Pb2HgSTeSe (Cm, #8)
functional: GGA-PBEsol
avg. NN distance at the Hg site (6 neighbors): 2.957 Å